At the r2SCAN level, hexagonal NbCoAl intermetallic in P-62m shows a magnetization of 0.28 T and an electron spin polarisation at εF of 26 %.

At the r2SCAN level, monoclinic Zr5Mn intermetallic in C2/m shows a magnetization of 0.14 T and an electron spin polarisation at εF of -14 %.

According to r2SCAN, La4AlSi3 in Pmm2 has a magnetization of 0.007 T and an electron spin polarisation at εF of -16 %.

According to r2SCAN+U+rVV10, triclinic RbBa2MnCl8 (rubidium barium manganese chloride) in P-1 has a magnetization of 0.13 T.

According to r2SCAN, monoclinic KPaVO5 (potassium protactinium vanadium oxide) in C2/c has a magnetization of 0.088 T.

At the r2SCAN+U+rVV10 level, TlV2Cl8 in C2/m shows a magnetization of 0.11 T and an electron spin polarisation at εF of 100 %.

According to r2SCAN, post-perovskite CaRhO3 has a magnetization of 0.21 T and an electron spin polarisation at εF of -100 %.

At the r2SCAN level, orthorhombic TiTaNi intermetallic in Fddd shows a magnetization of 0.055 T and an electron spin polarisation at εF of -10 %.

At the r2SCAN level, rhombohedral ordered MnCo2Ge0.75Si0.25 in R-3m shows a magnetization of 1.29 T and an electron spin polarisation at εF of 89 %.

At the r2SCAN level, rhombohedral UNpN4 (uranium neptunium nitride) in R-3m shows a magnetization of 0.16 T and an electron spin polarisation at εF of 100 %.

According to r2SCAN, Sc2MgFe in P4/mmm has a magnetization of 0.14 T and an electron spin polarisation at εF of -17 %.

According to r2SCAN+U+rVV10, orthorhombic ScCrO2Cl2 in Pmm2 has a magnetization of 0.34 T.

At the r2SCAN+rVV10 level, triclinic Ti2F13 (titanium fluoride) in P-1 shows a magnetization of 0.056 T and an electron spin polarisation at εF of -100 %.

According to r2SCAN, tetragonal CrFe2Ni5 intermetallic in I4/mmm has a magnetization of 0.72 T and an electron spin polarisation at εF of -77 %.

According to r2SCAN+U, cubic CuNi2O4 (copper nickel oxide) in Fd-3m has a magnetization of 0.17 T and an electron spin polarisation at εF of 100 %.

At the r2SCAN level, rhombohedral Sr2NiRh3 intermetallic in R-3m shows a magnetization of 0.014 T and an electron spin polarisation at εF of -15 %.

At the r2SCAN+rVV10 level, InNb4Te8 in Imm2 shows a magnetization of 0.032 T.

According to r2SCAN, tetragonal Ni5Ir4Ga4 intermetallic in I4/m has a magnetization of 0.15 T and an electron spin polarisation at εF of -38 %.

According to r2SCAN, Zr2Fe2Ni5 in C2/m has a magnetization of 0.60 T and an electron spin polarisation at εF of -10 %.

At the r2SCAN+rVV10 level, rhombohedral K3Ce3PaS8 (potassium cerium protactinium sulfide) in R-3m shows a magnetization of 0.11 T.

According to r2SCAN, monoclinic YbSn(PO4)2 in C2/c has a magnetization of 0.011 T and an electron spin polarisation at εF of -77 %.

According to r2SCAN+U, rhombohedral CrNb3(PO4)6 in R3 has a magnetization of 0.073 T.

At the r2SCAN+rVV10 level, triclinic C6H6Cl2CuN4 in P-1 shows a magnetization of 0.052 T.

At the r2SCAN level, triclinic Co13Ir2 intermetallic in P-1 shows a magnetization of 1.78 T and an electron spin polarisation at εF of -60 %.

According to r2SCAN, tetragonal MnFeCrSe4 (manganese iron chromium selenide) in P4122 has a magnetization of 0.23 T and an electron spin polarisation at εF of 100 %.

According to r2SCAN, triclinic Sc3ZrMn8 intermetallic in P1 has a magnetization of 0.038 T and an electron spin polarisation at εF of -13 %.

At the r2SCAN level, cubic perovskite CsEuF3 shows a magnetization of 0.75 T and an electron spin polarisation at εF of 91 %.

At the r2SCAN level, tetragonal Cs3AgF7 (cesium silver fluoride) in P4/mbm shows a magnetization of 0.052 T and an electron spin polarisation at εF of 85 %.

According to r2SCAN, ScMnFeC2 in I-4m2 has a magnetization of 0.61 T and an electron spin polarisation at εF of 1 %.

According to r2SCAN+rVV10, Cs2CuMnSe4 in Fddd has a magnetization of 0.094 T and an electron spin polarisation at εF of 100 %.

At the r2SCAN+U level, In2CrF4 in I4/mmm shows a magnetization of 0.37 T and an electron spin polarisation at εF of 37 %.

At the r2SCAN+rVV10 level, OsOF5 in Pnma shows a magnetization of 0.13 T.